Calculations on the Pd-Zn compound PdZn₅ (#59) with r2SCAN yield a mean Bader charge (Pd) of -0.67 e and a mean Bader charge (Zn) of 0.13 e.